Task: estimate the r2SCAN result for Sc2HfZr4Ti (space group P4/mmm).
Answer: orbital-resolved DOS at E_F for Sc 3d (eV⁻¹ per Sc atom) 0.87, orbital-resolved DOS at E_F for Hf 5d (eV⁻¹ per Hf atom) 0.89, orbital-resolved DOS at E_F for Zr 4d (eV⁻¹ per Zr atom) 1.30 and orbital-resolved DOS at E_F for Ti 3d (eV⁻¹ per Ti atom) 1.10

Q: What does r2SCAN give for BeCo2N2 (space group Pm)?
A: The modulus of elasticity in shear is 103 GPa and the Young's modulus of elasticity is 257 GPa.

Task: estimate the r2SCAN+rVV10 result for C9H9NO2 (space group P-1).
Answer: calculated E_g^dir 3.27 eV

Q: What does r2SCAN give for Sc2RhZn (space group Fm-3m)?
A: The perceptual lightness L* is 64, the color coordinate a* is 7, the CIELAB b* (+ yellow, − blue) is -5 and the C* (CIELAB color) is 8.

Task: estimate the r2SCAN+rVV10 result for AlTeI (space group C2/m).
Answer: minimum aluminum–iodine bond distance d_min 2.49 Å and minimum aluminum–tellurium bond distance d_min 2.67 Å

Q: What does r2SCAN give for Y4N2Te2S (space group C2/m)?
A: The minimum yttrium–nitrogen bond distance d_min is 2.11 Å, the minimum yttrium–sulfur bond distance d_min is 2.78 Å and the minimum yttrium–tellurium bond distance d_min is 3.17 Å.

Q: What does r2SCAN+rVV10 with HSE06 band edges give for the cubic KBr(100)/tetragonal BaHI(001) interface?
A: The valence band lineup (KBr measured from BaHI) is -1.54 eV and the conduction band lineup (KBr measured from BaHI) is 0.478 eV.

Q: What does r2SCAN+rVV10 give for NaCa2ScCl8 (space group P2/m)?
A: The hole effective mass m_h* at 10° to the [10−1] axis is 5.0 m0, the hole effective mass m_h* at 7° to the [101] axis is 9.2 m0 and the hole mass along the b-axis is 23 m0.

Task: estimate the r2SCAN+rVV10 result for Tl2GeCl4F2 (space group C2/m).
Answer: hole effective mass m_h* at 11° to the [10−1] axis 0.72 m0, hole mass along the b-axis 1.7 m0 and hole effective mass m_h* at 26° to the [101] axis 3.9 m0

Q: What does r2SCAN+rVV10 give for BaLa7As6SeS (space group Pmmm)?
A: The modulus of elasticity in shear is 41 GPa and the Young's modulus of elasticity is 102 GPa.

Task: estimate the r2SCAN result for AgAu14Sn (space group P4/mmm).
Answer: ħω_p 6.76 eV, Fermi velocity v_F (rms) 10.3 ×10⁵ m/s, figure of merit ρ_0λ 11.6 ×10⁻¹⁶ Ω m², minimum plasma frequency 6.74 eV, max. plasma freq. 6.77 eV and ρλ product along the best axis 11.3 ×10⁻¹⁶ Ω m²

Task: estimate the r2SCAN result for Sc2RuAg2 (space group I4/mmm).
Answer: mean atomic volume 17.7 Å^3/atom

Q: What does HSE06 give for MgWO4·H2O (space group P-1)?
A: The calculated E_g^dir is 6.71 eV and the calculated band gap including spin-orbit coupling is 6.59 eV.

Task: estimate the r2SCAN result for MgCu3P2 (space group C2/m).
Answer: imaginary part of the interband dielectric function at 3 eV 15 and imaginary part of the interband dielectric function at 5 eV 8.9

Q: What does r2SCAN give for AgIrS2 (space group P2_1/m) (temperature: 300 K)?
A: The third-order anharmonic force in classically sampled thermal configurations as a percent of the harmonic force is 14, the four-phonon share of heat-carrying phonon scattering in per cent is 23 and the wave-like tunneling share of κ_L in percent is 1.

Task: estimate the r2SCAN+U+rVV10 result for Ni5(TeO3)4Cl2 (space group C2/c).
Answer: minimum tellurium–oxygen bond distance d_min 1.84 Å, minimum nickel–oxygen bond distance d_min 1.99 Å and minimum nickel–chlorine bond distance d_min 2.42 Å

Q: What does r2SCAN with spin–orbit coupling give for RaAc2PdO5 (space group P4/mbm)?
A: The SOC-induced valence-band spin splitting is 0.00 meV, the linear-in-k valence-band spin-splitting parameter is 0.00 eV Å, the spin splitting of the conduction band is 0.00 meV and the conduction band spin splitting parameter α_c is 0.00 eV Å.

Task: estimate the r2SCAN result for ferroelectric lithium niobate.
Answer: percent change in lattice parameter a per 1% change in volume 0.36 and Δc/c_0 in percent at a ΔV/V_0 of 1% 0.27

Task: estimate the PBEsol result for Ta2NbAsB2 (space group Amm2) (same cell size and shape as Ta2NbAsP2).
Answer: lowest zone-centre optic mode frequency (negative when imaginary) 77.99 cm⁻¹

Task: estimate the r2SCAN result for Ba2Si3 (space group Cmcm).
Answer: v_F (rms) 4.85 10⁵ m/s, plasma frequency ω_p along a 2.17 eV, plasma frequency along the b axis 1.14 eV and Drude plasma frequency for E ∥ c 4.56 eV

Task: estimate the r2SCAN result for Y2Ni3CuP4 (space group P-4m2).
Answer: ħω_p 3.56 eV, Fermi velocity v_F (rms) 4.88 ×10⁵ m/s, figure of merit ρ_0λ 20.2 ×10⁻¹⁶ Ω m², minimum plasma frequency 2.96 eV, max. plasma freq. 3.83 eV and ρλ product along the best axis 17.5 ×10⁻¹⁶ Ω m²

Task: estimate the r2SCAN result for CaZnGa3 (space group I4mm).
Answer: mean Ca Bader volume 14.5 Å³, mean Zn Bader volume 19.0 Å³ and mean Ga Bader volume 20.7 Å³

Task: estimate the r2SCAN result for a neutral missing C atom in cementite-type tricobalt carbide (under carbon-rich conditions).
Answer: unrelaxed defect formation energy -0.44 eV and change in total magnetization 2.6 μ_B

Task: estimate the r2SCAN result for CaScP (space group I4/mmm).
Answer: minimum scandium–phosphorus bond distance d_min 2.83 Å and minimum calcium–phosphorus bond distance d_min 2.97 Å